Calculated properties

[PBEsol] InGaN2 [R3m]: unit cell volume (hexagonal axes) = 160.9 Å³, number of atoms in the cell = 12
[PBEsol] InAsNi2O6 [R3]: unit cell volume (hexagonal axes) = 306.5 Å³, number of formula units Z = 3
[r2SCAN] tetragonal BiCoO3 [P4mm]: unit cell volume (5 atoms) = 65.55 Å³, volume per atom = 13.11 Å³
[r2SCAN] BaAg2SnS4 [I222]: unit cell volume (16 atoms) = 406.0 Å³
[r²SCAN+U] Mn11Sb2O14 [R-3m]: unit cell volume (hexagonal axes, 81 atoms) = 1080 Å³
[PBEsol] Cs2NiF6 [Fm-3m]: unit cell volume (36 atoms) = 691.8 Å³
[r2SCAN] Sc2Ru [I4/mmm]: unit cell volume (Z = 2) = 119.0 Å³
[r²SCAN+rVV10] CuGaGe2P4 [I-4]: unit cell volume (16 atoms) = 306.9 Å³